Calculations on CeGdH₂Br₄ in #187 with r2SCAN+rVV10 yield a 5d-projected electron count per Ce site in the occupied bands of 1.8, a 4f-projected electron count per Ce site in the occupied bands of 1.2, a normalized first moment of the occupied Ce 4f projected density of states about the VBM of -0.39 eV, a 5d-projected electron count per Gd site in the occupied bands of 1.8, a 4f-projected electron count per Gd site in the occupied bands of 7.1 and a normalized first moment of the occupied Gd 4f projected density of states about the VBM of -5.73 eV.
Calculations on Cs3Sn2Br5Cl2 in I4/mmm with r2SCAN+rVV10 yield a 5p-projected electron count per Cs site in the occupied bands of 6.0, a normalized first moment of the occupied Cs 5p projected density of states about the VBM of -9.22 eV, a 5s-projected electron count per Sn site in the occupied bands of 1.9, a normalized first moment of the occupied Sn 5s projected density of states about the VBM of -6.12 eV, a 5p-projected electron count per Sn site in the occupied bands of 1.5 and a 4p-projected electron count per Br site in the occupied bands of 5.5.
Calculations on ZrP₅ in #11 with r2SCAN meta-GGA yield a 4d-projected electron count per Zr site in the occupied bands of 3.0, a mean energy of the filled zirconium 4d states measured from the Fermi level of -3.00 eV, a 3p-projected electron count per P site in the occupied bands of 3.4 and a mean energy of the filled phosphorus 3p states measured from the Fermi level of -4.83 eV.
Calculations on Ta₂Ni₃Se₈ in #55 with r2SCAN meta-GGA yield a 3d-projected electron count per Ni site in the occupied bands of 8.7, a normalized first moment of the occupied Ni 3d projected density of states about the VBM of -1.80 eV, a 5d-projected electron count per Ta site in the occupied bands of 3.8, a 4p-projected electron count per Se site in the occupied bands of 4.4 and a normalized first moment of the occupied Se 4p projected density of states about the VBM of -3.11 eV.
Calculations on (H3O)C2O2Cl2F·5H2O in P-1 with r2SCAN+rVV10 yield a 3p-projected electron count per Cl site in the occupied bands of 5.1, a normalized first moment of the occupied Cl 3p projected density of states about the VBM of -1.93 eV, a 2p-projected electron count per F site in the occupied bands of 5.3 and a normalized first moment of the occupied F 2p projected density of states about the VBM of -5.20 eV.
Calculations on Sr2CuGa3Sn4 in P-4m2 with r2SCAN meta-GGA yield a 3d-projected electron count per Cu site in the occupied bands of 9.8, a mean energy of the filled copper 3d states measured from the Fermi level of -2.97 eV, a 4s-projected electron count per Ga site in the occupied bands of 1.2, a mean energy of the filled gallium 4s states measured from the Fermi level of -6.75 eV, a 4p-projected electron count per Ga site in the occupied bands of 2.3 and a mean energy of the filled gallium 4p states measured from the Fermi level of -3.81 eV.
With r2SCAN+rVV10, we obtain for Ba₅SrS₆ in #12 a 5p-projected electron count per Ba site in the occupied bands of 6.0, a normalized first moment of the occupied Ba 5p projected density of states about the VBM of -11.50 eV, a 3p-projected electron count per S site in the occupied bands of 5.5 and a normalized first moment of the occupied S 3p projected density of states about the VBM of -0.79 eV.
Calculations on RhIrGa₂ in #123 with r2SCAN meta-GGA yield a 4d-projected electron count per Rh site in the occupied bands of 8.4, a mean energy of the filled rhodium 4d states measured from the Fermi level of -3.25 eV, a 5d-projected electron count per Ir site in the occupied bands of 8.1, a mean energy of the filled iridium 5d states measured from the Fermi level of -3.66 eV, a 4s-projected electron count per Ga site in the occupied bands of 1.0 and a mean energy of the filled gallium 4s states measured from the Fermi level of -8.54 eV.
With r2SCAN meta-GGA, we obtain for Na₆VF₁₂ in #2 a 3d-projected electron count per V site in the occupied bands of 2.6, a normalized first moment of the occupied V 3d projected density of states about the VBM of -5.51 eV, a 2p-projected electron count per F site in the occupied bands of 5.6 and a normalized first moment of the occupied F 2p projected density of states about the VBM of -2.40 eV.
With r2SCAN meta-GGA, we obtain for Ca3Pd9GeB2 in P-3m1 a 2p-projected electron count per B site in the occupied bands of 2.5 and a mean energy of the filled boron 2p states measured from the Fermi level of -4.44 eV.
Calculations on LaCr₄Al₈ in #139 with r2SCAN meta-GGA yield a 3p-projected electron count per Al site in the occupied bands of 2.2 and a mean energy of the filled aluminum 3p states measured from the Fermi level of -3.60 eV.
Calculations on NiPt in #1 with r2SCAN meta-GGA yield a 3d-projected electron count per Ni site in the occupied bands of 8.7, a mean energy of the filled nickel 3d states measured from the Fermi level of -2.20 eV, a 5d-projected electron count per Pt site in the occupied bands of 9.0 and a mean energy of the filled platinum 5d states measured from the Fermi level of -3.74 eV.
Calculations on Hf2Pt2GaSb in I-42d with r2SCAN meta-GGA yield a 4p-projected electron count per Ga site in the occupied bands of 2.5, a normalized first moment of the occupied Ga 4p projected density of states about the VBM of -2.42 eV, a 5s-projected electron count per Sb site in the occupied bands of 1.5, a normalized first moment of the occupied Sb 5s projected density of states about the VBM of -10.28 eV, a 5p-projected electron count per Sb site in the occupied bands of 3.6 and a normalized first moment of the occupied Sb 5p projected density of states about the VBM of -3.83 eV.
Calculations on Tl₄As in #125 with r2SCAN+rVV10 yield a 4p-projected electron count per As site in the occupied bands of 3.5 and a mean energy of the filled arsenic 4p states measured from the Fermi level of -2.64 eV.
Calculations on AgIn₃Te₄ in #115 with r2SCAN+rVV10 yield a 4d-projected electron count per Ag site in the occupied bands of 9.9, a normalized first moment of the occupied Ag 4d projected density of states about the VBM of -4.00 eV, a 5s-projected electron count per In site in the occupied bands of 1.4, a normalized first moment of the occupied In 5s projected density of states about the VBM of -5.01 eV, a 5p-projected electron count per In site in the occupied bands of 1.5 and a 5s-projected electron count per Te site in the occupied bands of 1.7.
With r2SCAN meta-GGA, we obtain for LaCu₂Al₂ in #139 a 3p-projected electron count per Al site in the occupied bands of 2.5 and a mean energy of the filled aluminum 3p states measured from the Fermi level of -2.37 eV.
With r2SCAN meta-GGA, we obtain for ScRuIn₂ in #63 a 3d-projected electron count per Sc site in the occupied bands of 1.7, a mean energy of the filled scandium 3d states measured from the Fermi level of -2.00 eV, a 4d-projected electron count per Ru site in the occupied bands of 7.5, a mean energy of the filled ruthenium 4d states measured from the Fermi level of -1.90 eV, a 5s-projected electron count per In site in the occupied bands of 1.1 and a mean energy of the filled indium 5s states measured from the Fermi level of -5.94 eV.
With r2SCAN meta-GGA, we obtain for La₂Rh₂Au in #127 a 5d-projected electron count per Au site in the occupied bands of 9.6 and a mean energy of the filled gold 5d states measured from the Fermi level of -4.66 eV.
Calculations on Ca₂TiPt₃Ge₄ in #115 with r2SCAN meta-GGA yield a 3d-projected electron count per Ti site in the occupied bands of 2.9, a mean energy of the filled titanium 3d states measured from the Fermi level of -1.55 eV, a 5d-projected electron count per Pt site in the occupied bands of 9.0, a mean energy of the filled platinum 5d states measured from the Fermi level of -3.84 eV, a 4s-projected electron count per Ge site in the occupied bands of 1.5 and a mean energy of the filled germanium 4s states measured from the Fermi level of -8.89 eV.
With r2SCAN meta-GGA, we obtain for ZrPdAl₂ in #62 a 4d-projected electron count per Zr site in the occupied bands of 3.1, a mean energy of the filled zirconium 4d states measured from the Fermi level of -2.28 eV, a 4d-projected electron count per Pd site in the occupied bands of 9.3, a mean energy of the filled palladium 4d states measured from the Fermi level of -4.16 eV, a 3p-projected electron count per Al site in the occupied bands of 2.3 and a mean energy of the filled aluminum 3p states measured from the Fermi level of -3.38 eV.
Calculations on Ti₃NbSn₂ in #164 with r2SCAN meta-GGA yield a 5p-projected electron count per Sn site in the occupied bands of 3.1 and a mean energy of the filled tin 5p states measured from the Fermi level of -3.37 eV.
Calculations on C₁₁H₁₁AgN₂O₃S in #2 with r2SCAN+rVV10 yield a 4d-projected electron count per Ag site in the occupied bands of 9.8, a normalized first moment of the occupied Ag 4d projected density of states about the VBM of -2.33 eV, a 2p-projected electron count per C site in the occupied bands of 2.7, a normalized first moment of the occupied C 2p projected density of states about the VBM of -5.30 eV, a 2p-projected electron count per O site in the occupied bands of 4.9 and a normalized first moment of the occupied O 2p projected density of states about the VBM of -3.52 eV.
Calculations on C₂₀H₁₁ClN₂O₂ in #2 with r2SCAN+rVV10 yield a 2p-projected electron count per N site in the occupied bands of 3.4, a normalized first moment of the occupied N 2p projected density of states about the VBM of -4.75 eV, a 3p-projected electron count per Cl site in the occupied bands of 5.1 and a normalized first moment of the occupied Cl 3p projected density of states about the VBM of -3.28 eV.
With r2SCAN meta-GGA, we obtain for YbNiGe₂ in #71 a 4s-projected electron count per Ge site in the occupied bands of 1.3, a mean energy of the filled germanium 4s states measured from the Fermi level of -8.72 eV, a 4p-projected electron count per Ge site in the occupied bands of 2.8 and a mean energy of the filled germanium 4p states measured from the Fermi level of -3.17 eV.